r²SCAN run on BaZn2 (C2/m) finished: Ba-site Vzz = -4.15 ×10²¹ V/m², Ba-site field-gradient asymmetry parameter = 0.26, Ba quadrupolar coupling constant CQ (absolute value) = 23.7 MHz, highest zero-field quadrupole resonance frequency of the Ba nuclei = 12.0 MHz